## Sc3CuO6 in #146
r²SCAN results
remark: the magnetic order is undecided
total magnetic moment: 2.0 μB/formula unit

## ErZnAl in P63mc
r²SCAN results
remark: 4f moments left out
total magnetic moment: 0.00 μB per formula unit